Task: estimate the r²SCAN + SOC result for Cd2Hg2MgSe5 (I-4m2, #119) (remark: The undoped crystal's own electrons and holes change the coefficient by 10 μV/K or more up to 10¹⁸ per cm³ at 600 K and up to 10¹⁹ at 900 K, and the second set's often at heavier doping and lower temperature too. Those values, of which some even have their sign reversed, hang on the gap, and on giving electrons and holes the same relaxation time. r2SCAN usually makes a gap too narrow. HSE06 gives these bands a gap of 0.87 eV).
Answer: thermopower S (undoped, T = 300 K) -638 uV/K, thermopower S (undoped, T = 600 K) -322 uV/K and thermopower S (undoped, T = 900 K) -215 uV/K

Q: What does r²SCAN + SOC give for LaMgGa (P-62m) (remark: The undoped crystal's own electrons and holes change the coefficient by 10 μV/K or more up to 10²⁰ per cm³ at 300 K, up to 10²¹ at 600 K and up to 10²¹ at 900 K, and the second set's often at heavier doping and lower temperature too. Those values, of which some even have their sign reversed, hang on the overlap, and on giving electrons and holes the same relaxation time. r2SCAN can close a real gap. HSE06 gives these bands no gap)?
A: The thermopower S (undoped, T = 300 K) is -25 uV/K, the thermopower S (undoped, T = 600 K) is -19 uV/K and the thermopower S (undoped, T = 900 K) is -9 uV/K.

Q: What does r²SCAN + SOC give for LaAsP4 (P21/m) (remark: The undoped crystal's own electrons and holes change the coefficient by 10 μV/K or more up to 10¹⁸ per cm³ at 300 K, up to 10¹⁹ at 600 K and up to 10²⁰ at 900 K, and the second set's often at heavier doping and lower temperature too. Those values, of which some even have their sign reversed, hang on the gap, and on giving electrons and holes the same relaxation time. r2SCAN usually makes a gap too narrow. HSE06 gives these bands a gap of 0.63 eV)?
A: The intrinsic S at T = 600 K along the principal axis with the smallest σ is -189 uV/K and the intrinsic S at T = 900 K along the principal axis with the smallest σ is -158 uV/K.

Task: estimate the HSE06 + SOC result for BaAgScSe2S (Cmcm).
Answer: intrinsic Saa(900 K) -217 uV/K and intrinsic Seebeck coefficient along the c axis at 900 K 360 uV/K

Task: estimate the HSE06 + SOC result for Te3Se4 (C2/m, #12).
Answer: Seebeck coefficient α (undoped, direction of maximum σ, T = 300 K) 0 uV/K, Seebeck coefficient α (undoped, direction of maximum σ, T = 600 K) 1 uV/K, Seebeck coefficient α (undoped, direction of maximum σ, T = 900 K) 3 uV/K, Seebeck coeff. (intrinsic, 2nd most conductive direction, 300 K) 5 uV/K, Seebeck coeff. (intrinsic, 2nd most conductive direction, 600 K) 13 uV/K and Seebeck coeff. (intrinsic, 2nd most conductive direction, 900 K) 24 uV/K

Task: estimate the r²SCAN + SOC result for Cu2La2O2TeSe (P4mm, #99).
Answer: intrinsic Saa(900 K) -127 uV/K and intrinsic Seebeck coefficient along the c axis at 900 K -310 uV/K

Task: estimate the DFT-HSE06 result for IrTbSi3 (I4mm, #107).
Answer: thermopower S (undoped, T = 300 K) 3 uV/K, thermopower S (undoped, T = 600 K) 5 uV/K and thermopower S (undoped, T = 900 K) 5 uV/K

Q: What does r²SCAN + SOC give for Nb3TeCl7 (P-3m1, #164) (remark: The undoped crystal's own electrons and holes change the coefficient by 10 μV/K or more up to 10¹⁸ per cm³ at 600 K and up to 10²⁰ at 900 K, and the second set's often at heavier doping and lower temperature too. Those values, of which some even have their sign reversed, hang on the gap, and on giving electrons and holes the same relaxation time. r2SCAN usually makes a gap too narrow. HSE06 gives these bands a gap of 1.57 eV; The holes are so heavy that they may hop rather than move in bands, which the calculation assumes)?
A: The intrinsic Saa(600 K) is -170 uV/K and the intrinsic Saa(900 K) is -190 uV/K.

Q: What does r²SCAN + SOC give for LaSe2 (P4/nmm, #129) (remark: The undoped crystal's own electrons and holes change the coefficient by 10 μV/K or more up to 10²⁰ per cm³ at 300 K, up to 10²¹ at 600 K and up to 10²¹ at 900 K, and the second set's often at heavier doping and lower temperature too. Those values hang on the overlap, and on giving electrons and holes the same relaxation time. r2SCAN can close a real gap)?
A: The thermopower S (undoped, T = 300 K) is 1 uV/K and the thermopower S (undoped, T = 600 K) is 2 uV/K.

Q: What does HSE06 + SOC give for Cd2Si2As3P (C2, #5)?
A: The Seebeck coefficient α (undoped, direction of maximum σ, T = 900 K) is -240 uV/K, the Seebeck coeff. (intrinsic, 2nd most conductive direction, 900 K) is -406 uV/K and the intrinsic S at T = 900 K along the principal axis with the smallest σ is -317 uV/K.

Task: estimate the r²SCAN + SOC result for Ba3Sb2O (Pbam, #55) (remark: The undoped crystal's own electrons and holes change the coefficient by 10 μV/K or more up to 10¹⁸ per cm³ at 600 K and up to 10¹⁹ at 900 K, and the second set's often at heavier doping and lower temperature too. Those values, of which some even have their sign reversed, hang on the gap, and on giving electrons and holes the same relaxation time. r2SCAN usually makes a gap too narrow. HSE06 gives these bands a gap of 0.90 eV).
Answer: Sb (undoped, 300 K) -790 uV/K, Sb (undoped, 600 K) -458 uV/K and Sb (undoped, 900 K) -308 uV/K

Q: What does r²SCAN + SOC give for Ag6Te2Se (C2/m, #12) (remark: The undoped crystal's own electrons and holes change the coefficient by 10 μV/K or more up to 10¹⁹ per cm³ at 300 K, up to 10²⁰ at 600 K and up to 10²⁰ at 900 K, and the second set's often at heavier doping and lower temperature too. Those values, of which some even have their sign reversed, hang on the gap, and on giving electrons and holes the same relaxation time. r2SCAN usually makes a gap too narrow. HSE06 gives these bands a gap of 0.07 eV)?
A: The Seebeck coefficient α (undoped, direction of maximum σ, T = 300 K) is -63 uV/K, the Seebeck coefficient α (undoped, direction of maximum σ, T = 600 K) is -43 uV/K, the Seebeck coefficient α (undoped, direction of maximum σ, T = 900 K) is -29 uV/K, the Seebeck coeff. (intrinsic, 2nd most conductive direction, 300 K) is -119 uV/K, the Seebeck coeff. (intrinsic, 2nd most conductive direction, 600 K) is -81 uV/K and the Seebeck coeff. (intrinsic, 2nd most conductive direction, 900 K) is -68 uV/K.

Q: What does HSE06 + SOC give for ScCuSrSe3 (P21/m, #11)?
A: The thermopower S (undoped, T = 600 K) is -256 uV/K and the thermopower S (undoped, T = 900 K) is -206 uV/K.

Q: What does HSE06 + SOC give for BiInS2 (C2/c)?
A: The Seebeck coeff. (intrinsic, 2nd most conductive direction, 300 K) is -2 uV/K and the Seebeck coeff. (intrinsic, 2nd most conductive direction, 900 K) is -5 uV/K.

Task: estimate the r²SCAN + SOC result for Bi2Ca2Ba2Se (I4/mmm, #139) (remark: The undoped crystal's own electrons and holes change the coefficient by 10 μV/K or more up to 10¹⁸ per cm³ at 600 K and up to 10¹⁹ at 900 K, and the second set's often at heavier doping and lower temperature too. Those values hang on the gap, and on giving electrons and holes the same relaxation time. r2SCAN usually makes a gap too narrow. HSE06 gives these bands a gap of 0.45 eV).
Answer: intrinsic Saa(300 K) 35 uV/K, intrinsic Saa(600 K) -4 uV/K, intrinsic Saa(900 K) -13 uV/K, intrinsic Seebeck coefficient along the c axis at 600 K 249 uV/K and intrinsic Seebeck coefficient along the c axis at 900 K 235 uV/K

Q: What does HSE06 + SOC give for InCdSbSe (R3m, #160)?
A: The intrinsic Saa(300 K) is -35 uV/K, the intrinsic Saa(600 K) is -6 uV/K, the intrinsic Saa(900 K) is 0 uV/K, the intrinsic Seebeck coefficient along the c axis at 300 K is -399 uV/K, the intrinsic Seebeck coefficient along the c axis at 600 K is -275 uV/K and the intrinsic Seebeck coefficient along the c axis at 900 K is -238 uV/K.